DFT results

formula & symmetry & functional & result \\
\hline
BaPt5 & P6/mmm & r2SCAN & unit-cell volume (6 atoms) 116.2 Å³ \\
CsAlSi & P4/nmm, no. 129 & r2SCAN & volume of the conventional unit cell (6 atoms) 175.1 Å³; volume per atom 29.19 Å³ \\